First-principles data

* CsBr (P63/mmc): DFT (PBE) conventional cell volume 247.5 Å³, number of formula units Z 2
* K2CdGeTe4 (I-42m): DFT (PBEsol) unit cell volume 511.1 Å³, number of formula units Z 2
* antifluorite K2O (Fm-3m): MACE-MPA-0 (machine-learned potential) unit cell volume 276.1 Å³, number of formula units Z 4
* Sb2AsTe2 (C2/m): r²SCAN+rVV10 cell volume V (20 atoms) 611.8 Å³
* K2NiF4-type TiSr2O4: r²SCAN+rVV10 unit cell volume (Z = 2) 188.6 Å³
* Al3Ca2Ge (Cm): r²SCAN+rVV10 cell volume V 262.2 Å³, number of atoms in the cell 12
* Ba3FeN3 (P63/m): DFT (r2SCAN) volume of the unit cell 316.0 Å³, number of formula units Z 2
* Ru3Ga2Sb5 (I4/mmm): r²SCAN+rVV10 volume of the conventional unit cell 785.2 Å³, number of atoms in the cell 40
* ZrInAgF8 (Cc): hybrid DFT (HSE06) volume of the conventional unit cell (Z = 4) 620.4 Å³
* AlIn2Sc3N6 (P2/m): DFT (r2SCAN) unit cell volume (Z = 1) 136.4 Å³
* NbTiN (P4/nmm): rSCAN volume of the unit cell (Z = 2) 76.51 Å³
* rock salt KCl: DFT (PBEsol) conventional cell volume (8 atoms) 241.8 Å³
* millerite (NiS): r²SCAN0 cell volume V (hexagonal axes, 18 atoms) 272.3 Å³
* PbZnCs2 (Cmcm): r²SCAN+rVV10 conventional cell volume (Z = 4) 693.9 Å³
* W3Mo3Ni2 (P4mm): DFT (r2SCAN) cell volume V 115.4 Å³, number of atoms in the cell 8
* SnBaP2 (I-42d): r²SCAN+rVV10 conventional cell volume 459.8 Å³, number of atoms in the cell 16